Zn4SeS3 (R3m) | r2SCAN meta-GGA | Debye-averaged speed of sound 3.06 km/s | maximum sound velocity over all directions 5.58 km/s | minimum acoustic velocity v_min over all propagation directions 2.16 km/s | acoustic impedance Z (polycrystal) 23.2 MRayl | Cahill's glass limit of the phonon thermal conductivity at 300 K 0.73 W m⁻¹ K⁻¹
NaTcO(AsO4) (C2/c) | r2SCAN meta-GGA | Debye-averaged speed of sound 3.56 km/s | maximum sound velocity over all directions 7.40 km/s | minimum acoustic velocity v_min over all propagation directions 2.29 km/s | acoustic impedance Z (polycrystal) 27.8 MRayl | Cahill's glass limit of the phonon thermal conductivity at 300 K 1.12 W m⁻¹ K⁻¹